DFT results

MnAl2Te4 [I-42m]; r²SCAN+rVV10 shifted to the HSE06 gap; refractive index at long wavelengths 2.66; electronic permittivity 7.06; refractive index at 589 nm 2.94; birefringence at long wavelengths 0.034; birefringence at 589 nm 0.067; onset of direct absorption at 1 per μm 2.38 eV
Na4CoO3 [Cc]; r²SCAN+U shifted to the HSE06 gap; refractive index at long wavelengths 1.73; electronic permittivity 2.99; refractive index at 589 nm 1.80; birefringence at long wavelengths 0.035; birefringence at 589 nm 0.035; Abbe number 13
Ba3MgPtO6 [R-3c]; r²SCAN shifted to the HSE06 gap; refractive index at long wavelengths 2.08; electronic permittivity 4.31; refractive index at 589 nm 2.13; birefringence at long wavelengths 0.059; birefringence at 589 nm 0.068; Abbe number 29
MgMnGe2O6 [P21/c]; r²SCAN+U shifted to the HSE06 gap; refractive index at long wavelengths 1.79; electronic permittivity 3.21; refractive index at 589 nm 1.82; birefringence at long wavelengths 0.023; birefringence at 589 nm 0.022; Abbe number 34
Bi2In4S9 [P-3c1]; r²SCAN shifted to the HSE06 gap + SOC; refractive index at long wavelengths 3.04; electronic permittivity 9.23; refractive index at 589 nm 3.85; birefringence at long wavelengths 0.051; birefringence at 589 nm 0.112; onset of direct absorption at 1 per μm 2.02 eV
KSeH [R3m]; r²SCAN+rVV10 shifted to the HSE06 gap; refractive index at long wavelengths 1.78; electronic permittivity 3.18; refractive index at 589 nm 1.84; birefringence at long wavelengths 0.021; birefringence at 589 nm 0.010; Abbe number 20
C4H6N6O6 [P-1]; r²SCAN+rVV10 shifted to the HSE06 gap; refractive index at long wavelengths 1.87; electronic permittivity 3.51; refractive index at 589 nm 1.98; birefringence at long wavelengths 0.624; birefringence at 589 nm 0.793; Abbe number 8.9
CuInAl4Se8 [C2]; r²SCAN shifted to the HSE06 gap; refractive index at long wavelengths 2.42; electronic permittivity 5.86; refractive index at 589 nm 2.58; birefringence at long wavelengths 0.018; birefringence at 589 nm 0.021; onset of direct absorption at 1 per μm 2.29 eV
Na2ZnS2 [P21/c]; r²SCAN shifted to the HSE06 gap; refractive index at long wavelengths 2.04; electronic permittivity 4.16; refractive index at 589 nm 2.12; birefringence at long wavelengths 0.047; birefringence at 589 nm 0.053; Abbe number 17
PtRuO4 [P21/c]; r²SCAN shifted to the HSE06 gap; refractive index at long wavelengths 3.29; electronic permittivity 10.8; refractive index at 589 nm 4.64; birefringence at long wavelengths 0.206; birefringence at 589 nm 0.599; onset of direct absorption at 1 per μm 1.90 eV
C16H14S4 [P21/c]; r²SCAN+rVV10 shifted to the HSE06 gap; refractive index at long wavelengths 1.97; electronic permittivity 3.89; refractive index at 589 nm 2.08; birefringence at long wavelengths 0.492; birefringence at 589 nm 0.604; Abbe number 10
Li4CrO5 [C2/c]; r²SCAN shifted to the HSE06 gap; refractive index at long wavelengths 2.21; electronic permittivity 4.91; refractive index at 589 nm 2.46; birefringence at long wavelengths 0.296; birefringence at 589 nm 0.411; onset of direct absorption at 1 per μm 2.67 eV